BaCaGa2Si2 (P63/mmc) was studied in r²SCAN, where its shear modulus μ equals 43.4 GPa, its elastic modulus (E) equals 104 GPa, its lateral contraction ratio ν equals 0.20, its crystallographic density D$_x$ equals 4.31 g/cm3, its bulk modulus equals 55.0 GPa and its universal elastic anisotropy index equals 0.27. Within r²SCAN+rVV10 shifted to the HSE06 gap, CdFeCl$_{14}$ (P1) is found to have a static refractive index n(0) of 2.42, an optical permittivity ε$_{opt}$ of 5.84, a refractive index at 589 nm of 1.81, a birefringence in the long-wavelength limit of 0.912, a 589 nm birefringence of 0.991 and a direct-transition absorption onset at α = 1 × 10⁴ cm⁻¹ of 0.75 eV.